Computed values

Crystal	Symmetry	Functional	Ratio of the lowest phonon gap's upper edge to its lower (1 if there is no gap) by PBEsol	Zero-point energy by PBEsol [meV per atom]	Vibrational entropy at 298 K by PBEsol [J/(mol K)]
Ba2O6SrTe	R-3	PBEsol, harmonic	1.03	53.3	268